First-principles data

Calculations on Al<sub>8</sub>Mn<sub>5</sub> in I-43m, cubic with r2SCAN yield a nearest neighbours (Mn–Al) of 2.58 Å.

Calculations on AlBiBa<sub>2</sub>S<sub>5</sub> in Pnma, orthorhombic with r2SCAN+rVV10 yield a nearest neighbours (Al–S) of 2.19 Å, a nearest neighbours (Bi–S) of 2.54 Å and a nearest neighbours (Ba–S) of 3.24 Å.

With r2SCAN+rVV10, we obtain for Te<sub>2</sub>S<sub>3</sub>Cl in P-1, triclinic a nearest neighbours (S–S) of 2.10 Å, a nearest neighbours (Te–S) of 2.44 Å and a nearest neighbours (Te–Cl) of 2.75 Å.

With r2SCAN, we obtain for AlY<sub>4</sub>Ge<sub>8</sub> in Pmm2, orthorhombic a nearest neighbours (Al–Ge) of 2.40 Å, a nearest neighbours (Ge–Ge) of 2.56 Å and a nearest neighbours (Y–Ge) of 2.95 Å.

Calculations on NpPbRb<sub>2</sub>O<sub>6</sub> in Fm-3m, cubic with r2SCAN yield a nearest neighbours (Np–O) of 2.06 Å, a nearest neighbours (Pb–O) of 2.20 Å and a nearest neighbours (Rb–O) of 3.01 Å.

Calculations on Y5Rh2O12 in C2/m with r2SCAN yield a nearest neighbours (Rh–O) of 1.93 Å and a nearest neighbours (Y–O) of 2.29 Å.

Calculations on Pt2Te in P63/mmc with r2SCAN yield a nearest neighbours (Pt–Te) of 2.69 Å.

With r2SCAN, we obtain for RhNi<sub>4</sub>Mg in F-43m, cubic a nearest neighbours (Ni–Ni) of 2.34 Å, a nearest neighbours (Mg–Ni) of 2.75 Å and a nearest neighbours (Ni–Rh) of 2.75 Å.